{"formula": "HfBrCl", "sg": "P-3m1", "xc": "HSE06+D3", "computed Eg (direct) [eV]": 2.11, "D_calc [g/cm^3]": 7.57, "energy relative to competing phases [meV/atom]": 25}
{"formula": "body-centered cubic Ta", "case": "(001) biaxial strain, ε = -0.75%", "xc": "optB88-vdW", "computed Eg [eV]": 0.00, "measured": "unstrained Ta (Im-3m): band gap = 0 eV (a metal, no gap)"}
{"formula": "silver fluoride (AgF2)", "sg": "P42/mnm, #136", "xc": "r2SCAN+rVV10", "density of states N(E) averaged over approximately EF ± 0.2 eV [states/eV per atom]": 0.546}
{"formula": "ThGeTe", "sg": "P4/nmm, #129", "xc": "r2SCAN", "D_calc [g/cm^3]": 8.67, "cohesive energy per atom [eV atom⁻¹]": 5.13, "N(EF) [per eV per atom]": 0.21, "measured": "ThGeTe (tetragonal): density = 8.97 g/cm³ (powder, X-ray density)"}